First-principles data

tetragonal NbRh4In3 [#139] was studied in r²SCAN, where its reflectance (450 nm) equals 57 %, its reflectance (550 nm) equals 58 %, its reflectance (633 nm) equals 56 % and its reflectance (650 nm) equals 56 %.